NbHfK2O6 (Fm-3m) / PBEsol (remark: without LO-TO splitting) / top zone-centre optical mode: 844 cm-1